r2SCAN run on Ca3Mn2N4 (C2/m) finished: elastic constant (C46) = -9.8 GPa
r2SCAN run on ZrCu2P2 (Cmcm) finished: elastic constant (C11) = 250 GPa, elastic constant (C12) = 109 GPa, elastic constant (C13) = 94.5 GPa, elastic constant (C22) = 221 GPa, elastic constant (C23) = 104 GPa, elastic constant (C33) = 254 GPa
r2SCAN+rVV10 run on In2ZrSe3 (P21/m) finished: elastic constant (C11) = 33.8 GPa, elastic constant (C12) = 9.9 GPa, elastic constant (C13) = 20.3 GPa, elastic constant (C22) = 71.2 GPa, elastic constant (C23) = 12.8 GPa, elastic constant (C33) = 34.7 GPa
r2SCAN run on MgPdAl3 (Pnma) finished: elastic constant (C44) = 21.4 GPa, elastic constant (C55) = 18.6 GPa, elastic constant (C66) = 48.2 GPa